First-principles data

r2SCAN run on La₃AuIn₃ [C2/m, no. 12] finished: mean Bader charge (La) = 1.40 e, mean Bader charge (Au) = -1.41 e, mean Bader charge (In) = -0.93 e
r2SCAN+U run on Sr2MgFeO6 [Fm-3m] finished: mean Bader charge (Sr) = 1.63 e, mean Bader charge (Mg) = 1.76 e, mean Bader charge (Fe) = 2.02 e, mean Bader charge (O) = -1.17 e
r2SCAN run on BiInV₂O₈ [P-3m1, no. 164] finished: mean Bader charge (Bi) = 2.09 e, mean Bader charge (In) = 2.08 e, mean Bader charge (V) = 2.26 e, mean Bader charge (O) = -1.09 e
r2SCAN+rVV10 run on ordered Rb₁.₅Na₀.₅NpTe₃ [C2/m, no. 12] finished: mean Bader charge (Rb) = 0.78 e, mean Bader charge (Na) = 0.85 e, mean Bader charge (Np) = 1.74 e, mean Bader charge (Te) = -1.11 e
r2SCAN run on CsTa₃O₆(SeO₃)₂ [P-3m1, no. 164] finished: mean Bader charge (Cs) = 0.92 e, mean Bader charge (Ta) = 3.07 e, mean Bader charge (Se) = 2.08 e, mean Bader charge (O) = -1.19 e
r2SCAN run on BaSn₂O₃ [Pnn2, no. 34] finished: mean Bader charge (Ba) = 1.60 e, mean Bader charge (Sn) = 1.25 e, mean Bader charge (O) = -1.37 e
r2SCAN run on Sc₄Au₂In₅ [P2/m, no. 10] finished: mean Bader charge (Sc) = 1.52 e, mean Bader charge (Au) = -1.55 e, mean Bader charge (In) = -0.59 e
r2SCAN run on EuSi₂O₂N₂ [P1, no. 1] finished: mean Bader charge (Eu) = 1.61 e, mean Bader charge (Si) = 3.23 e, mean Bader charge (O) = -1.62 e, mean Bader charge (N) = -2.42 e
r2SCAN run on Zr₃MnSi₂ [Pnma, no. 62] finished: mean Bader charge (Zr) = 1.17 e, mean Bader charge (Mn) = -0.11 e, mean Bader charge (Si) = -1.70 e
r2SCAN run on La₂TiS₅ [Pnma, no. 62] finished: mean Bader charge (La) = 1.90 e, mean Bader charge (Ti) = 1.86 e, mean Bader charge (S) = -1.13 e
r2SCAN run on Y₃Co₂Pd [P4/mmm, no. 123] finished: mean Bader charge (Y) = 1.49 e, mean Bader charge (Co) = -1.46 e, mean Bader charge (Pd) = -1.56 e
r2SCAN run on ordered Mg₀.₇₅Zn₀.₂₅Zr₃ [P4/mmm, no. 123] finished: mean Bader charge (Mg) = 1.42 e, mean Bader charge (Zr) = -0.24 e, mean Bader charge (Zn) = -1.35 e
r2SCAN+rVV10 run on C₁₂H₁₈N₂O₄ [P2₁, no. 4] finished: mean Bader charge (C) = 0.46 e, mean Bader charge (H) = 0.04 e, mean Bader charge (O) = -1.18 e, mean Bader charge (N) = -0.76 e
r2SCAN run on NdCrB₄ [Pbam, no. 55] finished: mean Bader charge (Nd) = 1.60 e, mean Bader charge (Cr) = 0.91 e, mean Bader charge (B) = -0.63 e
r2SCAN+U run on CsNpVCl₆ [P312, no. 149] finished: mean Bader charge (Cs) = 0.91 e, mean Bader charge (Np) = 2.11 e, mean Bader charge (V) = 1.46 e, mean Bader charge (Cl) = -0.75 e
r2SCAN+U run on K₄Fe₄(PO₄)₅ [Cc, no. 9] finished: mean Bader charge (K) = 0.89 e, mean Bader charge (Fe) = 1.89 e, mean Bader charge (P) = 3.88 e, mean Bader charge (O) = -1.53 e
r2SCAN+U run on KAg₂NpBr₈ [P-1, no. 2] finished: mean Bader charge (K) = 0.89 e, mean Bader charge (Ag) = 0.58 e, mean Bader charge (Np) = 2.17 e, mean Bader charge (Br) = -0.53 e
r2SCAN+rVV10 run on MnP2S8 [P-1] finished: mean Bader charge (Mn) = 1.35 e, mean Bader charge (P) = 1.58 e, mean Bader charge (S) = -0.56 e
r2SCAN run on Nd₃CuGeS₇ [P6₃, no. 173] finished: mean Bader charge (Nd) = 1.98 e, mean Bader charge (Cu) = 0.39 e, mean Bader charge (Ge) = 1.44 e, mean Bader charge (S) = -1.11 e
r2SCAN run on ScMg₂TiCu₄ [P4/mmm, no. 123] finished: mean Bader charge (Sc) = 1.49 e, mean Bader charge (Mg) = 1.55 e, mean Bader charge (Ti) = 1.27 e, mean Bader charge (Cu) = -1.47 e
r2SCAN+rVV10 run on AuSn₄Te₅ [I4/mmm, no. 139] finished: mean Bader charge (Au) = -0.14 e, mean Bader charge (Sn) = 0.67 e, mean Bader charge (Te) = -0.51 e
r2SCAN run on SrCuAs₂ [P4/nmm, no. 129] finished: mean Bader charge (Sr) = 1.40 e, mean Bader charge (Cu) = 0.18 e, mean Bader charge (As) = -0.79 e
r2SCAN+rVV10 run on Cs₂SnAs₂Te₆ [P-3, no. 147] finished: mean Bader charge (Cs) = 0.77 e, mean Bader charge (Sn) = 0.92 e, mean Bader charge (As) = 0.04 e, mean Bader charge (Te) = -0.42 e
r2SCAN+rVV10 run on BiTeI [P3m1, no. 156] finished: mean Bader charge (Bi) = 0.90 e, mean Bader charge (Te) = -0.43 e, mean Bader charge (I) = -0.47 e